DFT results

crystal  symmetry  functional  optical absorption per unit volume of a small spherical particle in water between 400 and 700 nm [μm²/μm³]  optical absorption per unit volume of a small spherical particle in water between 700 and 1350 nm [μm²/μm³]
orthorhombic Sr3Pd2Au2Si4  Immm, #71  r2SCAN  28  9.6
monoclinic NbPd2Pt2  C2/m, #12  r2SCAN  7.6  4.0
hexagonal Ca3Pd2In3  P-62m, #189  r2SCAN  27  5.7
Co4In  I4/m  r2SCAN  20  4.9
orthorhombic WRh2Cu  Pmmn, #59  r2SCAN  7.8  3.6
monoclinic Ta3Nb4Au2  C2/m, #12  r2SCAN  13  3.9
hexagonal Y5Sn4  P63/mcm, #193  r2SCAN  16  6.3
La3Cu2Ag2  C2/m  r2SCAN  27  4.8
Zr3NiRh2Ga3  P-62m  r2SCAN  11  4.0
tetragonal Lu5Ga3O  I4/mcm, #140  r2SCAN  24  3.5
trigonal SrMgCu2Zn2  P-3m1, #164  r2SCAN  22  2.4
ZrPd6Al  P4/mmm  r2SCAN  10  3.0
tetragonal Ti2NbFe3  P4/mmm, #123  r2SCAN  11  5.4
LaCu4Sb3  P4/mmm  r2SCAN  13  4.3
trigonal HfNbGaC  P-3m1, #164  r2SCAN  12  5.3
trigonal Hf3ZrC2Se2  P3m1, #156  r2SCAN  21  5.4
hexagonal AlBC  P-6m2, #187  r2SCAN  8.2  2.0
HfNiAl4  Cmcm  r2SCAN  10  3.7
LiAm2O3  Immm  r2SCAN  14  13
monoclinic Ba2Rh2In  C2/c, #15  r2SCAN  16  5.4
Ta2GeC  R3m  r2SCAN  13  4.8
AuSe3  Pnma  r2SCAN+rVV10  13  4.8
tetragonal Ti2Mo2Rh  I4/mmm, #139  r2SCAN  9.3  3.2
orthorhombic La3Mg4Pt4  Immm, #71  r2SCAN  21  5.2